Calculated properties

formula & symmetry & system & theory & remark & result \\
\hline
Ag$_{6}$GeO$_{4}$(SO$_{4}$) & I4$_{1}$/amd, tetragonal & - & HSE06 + SOC & - & undoped Seebeck coefficient (600 K) -311 μV/K; undoped Seebeck coefficient (900 K) -268 μV/K \\
1T-HfSe2 & P-3m1 & - & HSE06 + SOC & - & undoped Seebeck coefficient with scattering by density of states (600 K) 557 μV/K; undoped Seebeck coefficient with scattering by density of states (900 K) 350 μV/K \\
BiAlSeCl$_{4}$ & I-4, tetragonal & 300 K & r²SCAN+rVV10 & - & frequency below which heat is carried (50%) 16 cm-1; frequency below which heat is carried (90%) 41 cm-1 \\
barium nitridoborate & P2$_{1}$2$_{1}$2$_{1}$, orthorhombic & - & DFT-HSE06 & - & computed band gap 3.57 eV \\
SrPt$_{2}$In$_{5}$ & Immm, orthorhombic & - & DFT-r2SCAN & - & absorption of a small sphere in water (400 to 700 nm) 17 μm²/μm³; absorption of a small sphere in water (700 to 1350 nm) 3.8 μm²/μm³ \\
FeCo3Ni2 & Amm2 & - & EAM (force field) & - & lowest optical phonon at the zone centre (negative if imaginary) 101.0 cm⁻¹ \\
CaMn2Si4O12 & P1 & - & DFT-HSE06 & - & computed band gap 2.56 eV \\
Cu$_{2}$CdSnTeSe$_{3}$ & Cm, monoclinic & Cd vacancy, in the growth environment that most promotes this defect & r²SCAN+rVV10 with HSE06 band edges & further charges may be stable & formation energy with Fermi level in mid gap 1.06 eV \\
RbCd(CO$_{3}$)F & P-6m2, hexagonal & CB electrons & HSE06 + SOC & - & highest power factor over relaxation time (300 K) 2.8 ×10¹⁰ W/(m K² s); highest power factor over relaxation time (600 K) 7.7 ×10¹⁰ W/(m K² s); highest power factor over relaxation time (900 K) 14 ×10¹⁰ W/(m K² s) \\
L-antimony(III) oxyfluoride & Pnma, orthorhombic & Sn incorporated on the Sb sublattice, in the growth environment that most promotes this defect & r²SCAN+rVV10 with HSE06 band edges & - & formation energy with Fermi level at valence band top (charge 0) 1.80 eV; formation energy with Fermi level at valence band top (charge -1) 2.98 eV \\
Pb$_{5}$SnSe$_{6}$ & P-3m1, trigonal & - & DFT-PBEsol & - & lowest optical phonon at the zone centre (negative if imaginary) 29.30 cm⁻¹ \\
Fr$_{2}$PbCl$_{4}$ & I4/mmm, tetragonal & - & r²SCAN+rVV10 & - & electrons per atom (filled shells, Pb 6s) 1.9; band centre from the valence band top (filled shells, Pb 6s) -6.45 eV; electrons per atom (filled shells, Pb 6p) 1.3; electrons per atom (filled shells, Cl 3p) 5.6; band centre from the valence band top (filled shells, Cl 3p) -2.39 eV \\
K$_{3}$Ca$_{2}$VF$_{9}$ & P-3m1, trigonal & - & r²SCAN+U & - & mean Bader charge (K) 0.91 e; mean Bader charge (Ca) 1.65 e; mean Bader charge (V) 1.61 e; mean Bader charge (F) -0.85 e \\
Ag$_{4}$HF$_{3}$ & Pm-3m, cubic & - & DFT-PBEsol & - & volume 13.8 Å³/atom \\
Sc$_{3}$In$_{3}$TiS$_{8}$ & R-3m, rhombohedral & - & DFT-r2SCAN & - & interband onset 0.76 eV; sunlight absorbed by an opaque piece 67 %; daylight through a 10 nm film 55 %; width of hyperbolic range 0.00 eV; mean interband ε2 from 800 to 2500 nm 2.9 \\
Mn$_{2}$CuMoO$_{6}$ & R3, rhombohedral & - & MACE-MPA-0 (machine-learned potential) & without LO-TO splitting & top optical phonon 689 cm-1 \\
La$_{3}$PoI$_{7}$ & P3m1, trigonal & - & r²SCAN+rVV10 & - & field gradient Vzz (La) 2.48 ×10²¹ V/m²; field gradient's asymmetry (La) 0.22; quadrupole coupling size (La) 12.3 MHz; highest NQR line (La) 2.63 MHz; field gradient Vzz (Po) 10.7 ×10²¹ V/m²; field gradient's asymmetry (Po) 0.00 \\
Fe3Si2O8 & P21/c & at 600 K & r²SCAN+U & - & lattice thermal conductivity 3.7 W/(m K); isotopically pure lattice thermal conductivity 3.7 W/(m K); lattice thermal conductivity in 100 nm grains 3.1 W/(m K); lattice thermal diffusivity 1.1 mm²/s; isochoric heat capacity 3.35 MJ/(m³ K); heat capacity weighted anharmonic linewidth percent of frequency 3.8 \\
CaCuP & P6$_{3}$/mmc, hexagonal & Cu-on-Ca antisite, in the growth environment that most promotes this defect & r²SCAN with HSE06 band edges & - & formation energy with Fermi level at valence band top (charge 0) 0.86 eV; formation energy with Fermi level at valence band top (charge -1) 0.87 eV \\
Au$_{2}$CdSnTe$_{4}$ & I-42m, tetragonal & - & r²SCAN+SOC & doubtful: it includes the strain energy of another functional's geometry & energy of formation -0.19 eV/atom \\
C$_{14}$H$_{11}$Cl$_{2}$N & P2$_{1}$, monoclinic & - & r²SCAN+rVV10 shifted to the HSE06 gap & - & refractive index at 589 nm (along c) 1.96; refractive index at 589 nm (perpendicular to the bc plane) 2.13; refractive index at 589 nm (along b) 2.13 \\
BaCu$_{2}$SiSeS$_{3}$ & P1, triclinic & - & DFT-r2SCAN & signs depend on the cell's orientation & electrons' part of the Pockels coefficient (r32) 1.96 pm/V; electrons' part of the Pockels coefficient (r22) -1.80 pm/V; electrons' part of the Pockels coefficient (r53) 0.89 pm/V; electrons' part of the Pockels coefficient (r43) 1.51 pm/V; electrons' part of the Pockels coefficient (r31) 1.11 pm/V; electrons' part of the Pockels coefficient (r61) -0.96 pm/V \\
melt-quenched amorphous Si$_{0.85}$Sr$_{0.15}$O$_{0.705}$N$_{0.763}$ & - & - & r²SCAN+rVV10 & a learned potential made the glass & density 3.04 g/cm³ \\
Zn(0001) on a rhombohedral LaAlO$_{3}$(0001) substrate & - & - & r²SCAN+rVV10 & - & shortest distance across 2.07 Å; interface dipole 1.64 eV \\
Ni$_{2}$AuCu & P4mm, tetragonal & - & DFT-HSE06 & - & computed band gap 0.00 eV \\
CsBa$_{2}$Cr$_{2}$H$_{11}$ & I4/mmm, tetragonal & - & DFT-HSE06 & - & computed least direct gap 4.77 eV \\
Ca$_{2}$Pt$_{4}$Sn$_{3}$Bi & P-4m2, tetragonal & - & DFT-r2SCAN & - & volume 23.1 Å³/atom \\
Cd(10-11) deposited on cubic CdS(110) & - & - & r²SCAN+rVV10 with HSE06 band edges & this method failed a lab check: a barrier's change between two metals on one substrate & electron barrier 0.30 eV; hole barrier 1.81 eV \\
Al$_{4}$CON$_{2}$ & I-42m, tetragonal & - & DFT-r2SCAN & - & hole mass (in the ab plane) 1.5 m_e; hole mass (along c) 0.67 m_e \\
beryllium nitride & P6$_{3}$/mmc, hexagonal & - & DFT-r2SCAN & - & lowest optical phonon at the zone centre (negative if imaginary) 248.4 cm⁻¹ \\
Ta$_{2}$Ni$_{9}$Cu & P4/mmm, tetragonal & - & DFT-r2SCAN & - & net moment 0.04 μB/atom \\
L12 Fe$_{3}$Ge & - & Ag incorporated on the Fe sublattice, 1 of 24 replaced & DFT-r2SCAN & - & density of states within about 0.4 eV of the Fermi level 0.539 states/eV per atom; spin polarisation near the Fermi level -5.12 %; net spin moment of the cell 56.91 μB; largest spin moment on one atom 2.624 μB \\